DFT results

We ran DFT (PBEsol) on Pt<sub>2</sub>NiIn intermetallic [P4/mmm, tetragonal] and found that its net magnetic moment is 0.58 μB per formula unit.
When copper silicide (Cu<sub>6</sub>Si) [R-3m, rhombohedral] is calculated with DFT (r2SCAN), the net moment is 0.00 μB/formula unit.
When ZrNb<sub>2</sub>Mo<sub>3</sub>Co<sub>7</sub> intermetallic [R3m, rhombohedral] is calculated with DFT (r2SCAN) (remark: another spin order may be lower), the magnetic moment per formula unit is 11.73 μB.
We ran DFT (r2SCAN) on iron boride (FeB<sub>3</sub>) [P2<sub>1</sub>/m, monoclinic] and found that its magnetic moment is 0.00 μB per formula unit.
We ran hybrid DFT (HSE06) on cesium chloride (CsCl<sub>3</sub>) [Pnma, orthorhombic] and found that its magnetic moment is 0.00 μB/formula unit.
We ran DFT (r2SCAN) on TiVP2 [P-3m1] and found that its total spin moment is 0.00 μB per formula unit.
We ran rev-vdW-DF2 on actinium iridium iodide (AcIrI) [P4/nmm, tetragonal] and found that its magnetic moment is 0.00 μB/formula unit.
When Mn<sub>2</sub>SiGe [P2<sub>1</sub>, monoclinic] is calculated with DFT (r2SCAN), the total magnetic moment is 4.25 μB/formula unit.
When Ca3Ta2O8 [P1] is calculated with DFT (r2SCAN), the total magnetic moment is 0.00 μB per formula unit.
We ran r2SCAN+U on thallium barium iron fluoride (Tl<sub>2</sub>BaFe<sub>3</sub>F<sub>12</sub>) [C2/m, monoclinic] and found that its total magnetic moment is 4.00 μB per formula unit.
When sodium niobium oxide (NaNbO<sub>2</sub>) [P6<sub>3</sub>/mmc, hexagonal] is calculated with r2SCAN+rVV10, the total magnetic moment is 0.00 μB per formula unit.
We ran LDA+U on CuGe<sub>2</sub>SnO<sub>5</sub> [P3m1, trigonal] and found that its total spin moment per formula unit is 0.23 μB.
When nickel bismuth antimonide (Ni<sub>4</sub>BiSb<sub>3</sub>) [P-6m2, hexagonal] is calculated with DFT (r2SCAN), the total spin moment is 0.00 μB per formula unit.
We ran DFT (r2SCAN) on osmium beryllium silicide (Os<sub>4</sub>Be<sub>2</sub>Si<sub>3</sub>) [I4mm, tetragonal] and found that its magnetic moment is 0.00 μB/formula unit.
When Si<sub>6</sub>O<sub>9</sub>N<sub>2</sub> [R-3c, rhombohedral] is calculated with r2SCAN+rVV10, the total spin moment is 0.00 μB/formula unit.
We ran HSEsol on CuSc<sub>2</sub>AsS<sub>2</sub> [R3m, rhombohedral] and found that its magnetic moment is 0.00 μB/formula unit.
We ran DFT (r2SCAN) on tantalum aluminum carbide (Ta<sub>4</sub>Al<sub>2</sub>C) [Fd-3m, cubic] and found that its net magnetic moment is 0.00 μB per formula unit.
When SrCu2Si2 [I4/mmm] is calculated with DFT (PBEsol), the total magnetic moment per formula unit is 0.00 μB.
We ran DFT (PBE) on vanadium indium nitride (V<sub>3</sub>InN<sub>4</sub>) [Pm-3m, cubic] (remark: not the ground state) and found that its total spin moment per formula unit is 3.98 μB.
When KHfO(AsO<sub>4</sub>) [Pna2<sub>1</sub>, orthorhombic] is calculated with DFT (r2SCAN), the magnetic moment is 0.00 μB per formula unit.
We ran DFT (r2SCAN) on Ba3InSn2O9 [P-3m1] and found that its total spin moment is 1.00 μB/formula unit.
When LiAgB<sub>2</sub>O<sub>4</sub> [I-4, tetragonal] is calculated with r2SCAN+rVV10, the magnetic moment is 0.00 μB/formula unit.
We ran r2SCAN0 on Sc8SbSi7O28 [Cm] (remark: the magnetic order is undecided) and found that its total magnetic moment is 1.00 μB per formula unit.
When orthorhombic EuF<sub>3</sub> is calculated with LAK (remark: in its own antiferromagnetic order), the magnetic moment per formula unit is 0.00 μB.